First-principles data

[r2SCAN+rVV10] RbC8Te (C2/m): unit-cell volume (40 atoms) = 677.6 Å³
[r2SCAN+rVV10] SnTi2Ba2O8 (C2/m): unit cell volume = 389.0 Å³, number of atoms in the cell = 26, volume per atom = 14.96 Å³
[PET-OMat-S (machine-learned potential)] Ga3InSb4 (R3m): unit cell volume (hexagonal axes) = 759.9 Å³, number of formula units Z = 3
[PET-OMAD-S (machine-learned potential)] Li2Al2Te3Se (C2): volume of the conventional unit cell = 442.8 Å³, number of formula units Z = 2, volume per atom = 27.67 Å³
[r2SCAN] InBiCa2S5 (Cmc21): volume of the unit cell = 850.7 Å³, number of atoms in the cell = 36
[PBEsol] MoAlN2 (P-3m1): unit cell volume (Z = 1) = 36.43 Å³, volume per atom = 9.107 Å³
[PBE] LaNaSe2 (Fd-3m): volume of the unit cell = 1864 Å³, number of atoms in the cell = 64
[LDA] AuRbC2 (P4/mmm): unit-cell volume (Z = 1) = 97.15 Å³
[PET-MAD-S 1.6 (machine-learned potential)] NbBiBa2O6 (P4/mmm): volume of the conventional unit cell (Z = 1) = 156.9 Å³, volume per atom = 15.69 Å³
[r2SCAN] Cu2NdGeP (I4mm): unit cell volume = 167.1 Å³, number of formula units Z = 2
[PBE] calcium ruthenium trioxide (CaRuO3) (I4/mcm): volume of the conventional unit cell (Z = 4) = 234.4 Å³
[r2SCAN] Fe3Mn2 (C2/c): cell volume V (Z = 4) = 265.6 Å³
[PET-OMAD-S+D3(BJ) (machine-learned potential)] As2Se3 (C2/m): cell volume = 425.4 Å³, number of formula units Z = 4
[vdW-DF2] bismuth triselenide (Bi2Se3) (C2/m): volume of the conventional unit cell (Z = 4) = 673.6 Å³
[LDA] rubidium graphite (RbC8) (P6/mmm): unit cell volume = 114.1 Å³, number of atoms in the cell = 9, volume per atom = 12.68 Å³
[LDA] AgAuBr6 (P312): volume of the unit cell (8 atoms) = 200.0 Å³, volume per atom = 25.00 Å³
[PBEsol] Ca4PSbO (I4mm): volume of the conventional unit cell (14 atoms) = 324.5 Å³
[r2SCAN+rVV10] PtCs4As2 (R-3m): unit cell volume (hexagonal axes, Z = 3) = 911.4 Å³
[MACE-MPA-0 (machine-learned potential)] cubic zirconium monocarbide: conventional cell volume (Z = 4) = 105.8 Å³
[r2SCAN+rVV10] Mg3LiSb3 (P21/m): conventional cell volume (14 atoms) = 370.3 Å³
[r2SCAN+rVV10] Sn2GeC5 (P3m1): unit-cell volume = 202.3 Å³, number of atoms in the cell = 16
[r2SCAN+U] MoTeO6 (P21/c): unit cell volume (Z = 4) = 386.6 Å³, volume per atom = 12.08 Å³
[r2SCAN] Co3Ir3Mo2 (P-6m2): unit cell volume (Z = 1) = 106.4 Å³
[r2SCAN] WNbZr4N6 (Pm): volume of the conventional unit cell = 136.9 Å³, number of atoms in the cell = 12